Calculated properties

## β-Ga1.5Al0.5O3/β-Al1.25In0.25Ga0.5O3 heterojunction on β-Ga1.5Al0.5O3(010)
a dielectric-dependent hybrid + spin-orbit coupling results
remark: this method failed a lab check: barrier for holes
VBM of β-Ga1.5Al0.5O3 relative to β-Al1.25In0.25Ga0.5O3: 0.186 eV

## KNbO3/YScO3 heterojunction on PrScO3(001)
a dielectric-dependent hybrid + spin-orbit coupling results
VBM of KNbO3 relative to YScO3: 0.245 eV
computed E_g(KNbO3): 2.821 eV
computed E_g(YScO3): 6.354 eV

## β-AlGaO3/β-Ga1.5Al0.5O3 heterojunction on β-AlGaO3(−201)
a dielectric-dependent hybrid + spin-orbit coupling results
remark: this method failed a lab check: barrier for holes
VBM of β-AlGaO3 relative to β-Ga1.5Al0.5O3: -0.167 eV

## PbTiO3/CaGe0.5Sn0.5O3 heterojunction on NaSbO3(001)
a dielectric-dependent hybrid + spin-orbit coupling results
VBM of PbTiO3 relative to CaGe0.5Sn0.5O3: 1.96 eV
computed E_g(PbTiO3): 2.22 eV
computed E_g(CaGe0.5Sn0.5O3): 4.94 eV

## Zn0.875Cd0.125O/Zn0.9375Mg0.0625O heterojunction on GaN(0001)
HSE06 + spin-orbit coupling results
remark: this method failed a lab check: barrier for holes
VBM of Zn0.875Cd0.125O relative to Zn0.9375Mg0.0625O: 0.0944 eV

## KNb0.75Ta0.25O3/PbTiO3 heterojunction on KNb0.75Ta0.25O3(001)
a dielectric-dependent hybrid + spin-orbit coupling results
VBM of KNb0.75Ta0.25O3 relative to PbTiO3: -1.054 eV
computed E_g(KNb0.75Ta0.25O3): 3.019 eV
computed E_g(PbTiO3): 2.360 eV

## Ge/In0.25Ga0.75As on GaAs(110)
HSE06 + spin-orbit coupling results
VBM of Ge relative to In0.25Ga0.75As: 0.431 eV
computed E_g(Ge): 0.711 eV
computed E_g(In0.25Ga0.75As): 0.976 eV

## Mg0.6875Hg0.3125S/Al0.375In0.625P heterojunction on Mg0.6875Hg0.3125S(110)
HSE06 + spin-orbit coupling results
VBM of Mg0.6875Hg0.3125S relative to Al0.375In0.625P: -1.033 eV
computed E_g(Mg0.6875Hg0.3125S): 2.613 eV
computed E_g(Al0.375In0.625P): 2.256 eV

## Ga0.75In0.25N/GaN heterojunction on ZnO(0001)
HSE06 + spin-orbit coupling results
remark: this method failed a lab check: barrier for holes
VBM of Ga0.75In0.25N relative to GaN: 0.172 eV

## BiSc0.25Al0.75O3/LaSc0.75Al0.25O3 heterojunction on SrTiO3(001)
a dielectric-dependent hybrid + spin-orbit coupling results
VBM of BiSc0.25Al0.75O3 relative to LaSc0.75Al0.25O3: 0.967 eV
computed E_g(BiSc0.25Al0.75O3): 2.890 eV
computed E_g(LaSc0.75Al0.25O3): 6.288 eV

## AgSb0.25Ta0.75O3/KTaO3 heterojunction on YInO3(001)
a dielectric-dependent hybrid + spin-orbit coupling results
VBM of AgSb0.25Ta0.75O3 relative to KTaO3: 0.616 eV
computed E_g(AgSb0.25Ta0.75O3): 3.237 eV
computed E_g(KTaO3): 3.726 eV

## KNb0.25Sb0.75O3/CaSnO3 on LaGa0.75Lu0.25O3(001)
a dielectric-dependent hybrid + spin-orbit coupling results
VBM of KNb0.25Sb0.75O3 relative to CaSnO3: 0.366 eV
computed E_g(KNb0.25Sb0.75O3): 3.236 eV
computed E_g(CaSnO3): 4.930 eV

## GaAs/Zn0.5Hg0.5S heterojunction on GaAs(110)
HSE06 + spin-orbit coupling results
VBM of GaAs relative to Zn0.5Hg0.5S: 1.02 eV
computed E_g(GaAs): 1.30 eV
computed E_g(Zn0.5Hg0.5S): 1.57 eV

## In0.1875Al0.8125As0.1875P0.8125/MgS0.875Te0.125 on MgS(110)
HSE06 + spin-orbit coupling results
VBM of In0.1875Al0.8125As0.1875P0.8125 relative to MgS0.875Te0.125: 1.015 eV
computed E_g(In0.1875Al0.8125As0.1875P0.8125): 2.104 eV
computed E_g(MgS0.875Te0.125): 3.436 eV

## GaAs/AlSb0.25P0.75 heterojunction on GaAs(001)
HSE06 + spin-orbit coupling results
VBM of GaAs relative to AlSb0.25P0.75: 0.357 eV
computed E_g(GaAs): 1.304 eV
computed E_g(AlSb0.25P0.75): 1.504 eV